DFT results

Task: estimate the DFT (r2SCAN) result for C15 CaAl2 (Fd-3m).
Answer: Ca 3d projected DOS at the Fermi level (states/eV per Ca atom) 0.37 and Al 3p projected DOS at the Fermi level (states/eV per Al atom) 0.32

Q: What does DFT (r2SCAN) give for AcIn2Mg2 (I4/mmm)?
A: The Ac 6d projected DOS at the Fermi level (states/eV per Ac atom) is 0.68, the Ac 5f projected DOS at the Fermi level (states/eV per Ac atom) is 0.060, the In 5s projected DOS at the Fermi level (states/eV per In atom) is 0.017 and the In 5p projected DOS at the Fermi level (states/eV per In atom) is 0.33.

Task: estimate the DFT (r2SCAN) result for AlCaZn3 (I4mm).
Answer: Ca 3d projected DOS at the Fermi level (states/eV per Ca atom) 0.51, Zn 3d projected DOS at the Fermi level (states/eV per Zn atom) 0.010 and Al 3p projected DOS at the Fermi level (states/eV per Al atom) 0.60

Task: estimate the DFT (r2SCAN) result for Y3RhAg (C2/m).
Answer: Y 4d projected DOS at the Fermi level (states/eV per Y atom) 0.96, Rh 4d projected DOS at the Fermi level (states/eV per Rh atom) 0.21 and Ag 4d projected DOS at the Fermi level (states/eV per Ag atom) 0.075

Q: What does DFT (r2SCAN) give for Mo6VW (P4/mmm)?
A: The V 3d projected DOS at the Fermi level (states/eV per V atom) is 0.57, the W 5d projected DOS at the Fermi level (states/eV per W atom) is 0.31 and the Mo 4d projected DOS at the Fermi level (states/eV per Mo atom) is 0.38.

Q: What does DFT (r2SCAN) give for CuNi3Zn2 (P4/mmm)?
A: The Ni 3d projected DOS at the Fermi level (states/eV per Ni atom) is 0.48, the Cu 3d projected DOS at the Fermi level (states/eV per Cu atom) is 0.11 and the Zn 3d projected DOS at the Fermi level (states/eV per Zn atom) is 0.009.

Task: estimate the DFT (r2SCAN) result for Au14PdPt (Amm2).
Answer: Pd 4d projected DOS at the Fermi level (states/eV per Pd atom) 0.40, Pt 5d projected DOS at the Fermi level (states/eV per Pt atom) 0.45 and Au 5d projected DOS at the Fermi level (states/eV per Au atom) 0.090

Task: estimate the DFT (r2SCAN) result for CoIrPtTi (Pmmm).
Answer: Ti 3d projected DOS at the Fermi level (states/eV per Ti atom) 0.41, Co 3d projected DOS at the Fermi level (states/eV per Co atom) 0.51, Ir 5d projected DOS at the Fermi level (states/eV per Ir atom) 0.31 and Pt 5d projected DOS at the Fermi level (states/eV per Pt atom) 0.16

Q: What does DFT (r2SCAN) give for CaCu7O12 (Im-3)?
A: The Ca 3d projected DOS at the Fermi level (states/eV per Ca atom) is 0.016, the Cu 3d projected DOS at the Fermi level (states/eV per Cu atom) is 0.34 and the O 2p projected DOS at the Fermi level (states/eV per O atom) is 0.46.

Q: What does r2SCAN+rVV10 give for Te4W3 (R-3)?
A: The W 5d projected DOS at the Fermi level (states/eV per W atom) is 0.41, the Te 5s projected DOS at the Fermi level (states/eV per Te atom) is 0.010 and the Te 5p projected DOS at the Fermi level (states/eV per Te atom) is 0.24.

Task: estimate the r2SCAN+rVV10 result for Ba4BiOTe (Cmcm).
Answer: Ba 5d projected DOS at the Fermi level (states/eV per Ba atom) 1.03, Bi 6s projected DOS at the Fermi level (states/eV per Bi atom) 0.014, Bi 6p projected DOS at the Fermi level (states/eV per Bi atom) 0.11, O 2p projected DOS at the Fermi level (states/eV per O atom) 0.066, Te 5s projected DOS at the Fermi level (states/eV per Te atom) 0.012 and Te 5p projected DOS at the Fermi level (states/eV per Te atom) 0.053

Task: estimate the DFT (r2SCAN) result for Ca2LaSc (P4mm).
Answer: Ca 3d projected DOS at the Fermi level (states/eV per Ca atom) 0.50, La 5d projected DOS at the Fermi level (states/eV per La atom) 0.95, La 4f projected DOS at the Fermi level (states/eV per La atom) 0.067 and Sc 3d projected DOS at the Fermi level (states/eV per Sc atom) 0.65